Simulation summary

1. U₂Mo in I4/mmm, tetragonal: HSE06 unit cell volume 110.0 Å³, number of atoms in the cell 6
2. CaLaAgTe₂Se in Cmcm, orthorhombic: r2SCAN+rVV10 cell volume V (24 atoms) 697.7 Å³
3. RbLi₂YCl₆ in R3̄, rhombohedral: PET-OMAD-S (machine-learned potential) cell volume (hexagonal axes) 850.0 Å³, number of atoms in the cell 30
4. NaLuS₂ in R3̄m, rhombohedral: OFR2 unit cell volume (hexagonal axes) 251.6 Å³, number of atoms in the cell 12
5. KNa₂MnCl₆ in P1, triclinic: r2SCAN+U+rVV10 conventional cell volume (10 atoms) 253.8 Å³, volume per atom 25.38 Å³
6. SrGeSSe in P4/mmm, tetragonal: HSE06 unit cell volume 102.4 Å³, number of atoms in the cell 4, volume per atom 25.61 Å³
7. CsNaCoI₄ in I4̄, tetragonal: HSE06 cell volume (Z = 2) 667.2 Å³, volume per atom 47.66 Å³
8. Lu₂Te₃ in R3̄c, rhombohedral: PBEsol unit cell volume (hexagonal axes) 977.0 Å³, number of formula units Z 6, volume per atom 32.57 Å³
9. Ti₃PSe₃ in I4₁32, cubic: r2SCAN unit-cell volume 1057 Å³, number of formula units Z 8, volume per atom 18.87 Å³
10. Na₂In₂GeS₆ in Cc, monoclinic: B3LYP volume of the unit cell 1202 Å³, number of formula units Z 4, volume per atom 27.31 Å³
11. CsLuMgTe₃ in Cmcm, orthorhombic: PBE volume of the conventional unit cell 916.8 Å³, number of atoms in the cell 24, volume per atom 38.20 Å³
12. TlGeSe₃ in P1̄, triclinic: r2SCAN unit cell volume (10 atoms) 301.5 Å³, volume per atom 30.15 Å³
13. HgCd₂S₂Se in P3m1, trigonal: Stillinger-Weber (force field) conventional cell volume (6 atoms) 155.3 Å³
14. CsSn₅ in P6/mmm, hexagonal: PBEsol unit cell volume 194.6 Å³, number of formula units Z 1
15. C2H6Cl5TaTe in Cmc21: rVV10 unit cell volume 1040 Å³, number of formula units Z 4
16. Sn₂Ge₂SSe₃ in R3̄m, rhombohedral: LDA unit cell volume (hexagonal axes, 24 atoms) 542.7 Å³, volume per atom 22.61 Å³
17. Ta₂NbSi₂C₅ in P3m1, trigonal: HSE06 volume of the conventional unit cell (Z = 1) 124.8 Å³
18. ThPd₆Pb in P4/mmm, tetragonal: r2SCAN conventional cell volume 141.4 Å³, number of formula units Z 1, volume per atom 17.67 Å³
19. PdSi in Fm3̄m, cubic: PET-OMAD-S (machine-learned potential) unit cell volume 123.4 Å³, number of atoms in the cell 8
20. rock salt GaN in Fm3̄m, cubic: PET-MAD-S 1.6 (machine-learned potential) unit cell volume 75.11 Å³, number of formula units Z 4
21. Bi₂Se₃ in P2₁/m, monoclinic: r2SCAN+rVV10 conventional cell volume 305.7 Å³, number of formula units Z 2, volume per atom 30.57 Å³
22. Li₂InBiTe₄ in P2/m, monoclinic: HISS+SOC unit cell volume 225.5 Å³, number of formula units Z 1, volume per atom 28.19 Å³
23. Ag₂ZnPbS₄ in I4̄, tetragonal: PBEsol cell volume V (Z = 2) 367.9 Å³, volume per atom 22.99 Å³
24. Y2Sc3N5 in R3m: PBEsol cell volume (hexagonal axes, 30 atoms) 468.3 Å³, volume per atom 15.61 Å³